First-principles data

Calculations on Ti2TaSi3C6 in P3m1 with GGA-PBEsol yield a unit cell volume (Z = 1) of 141.7 Å³ and a volume per atom of 11.81 Å³.

Calculations on V3O5 in P2/c with r2SCAN+U yield a unit cell volume of 329.6 Å³ and a number of formula units Z of 4.

With PET-OMAD-S (machine-learned potential), we obtain for Cu4Ag3In3Sn2 in Cm a unit cell volume (24 atoms) of 463.3 Å³.

Calculations on In2Zn2Zr3Hf in I4mm with r2SCAN+rVV10 yield a unit cell volume of 315.5 Å³, a number of formula units Z of 2 and a volume per atom of 19.72 Å³.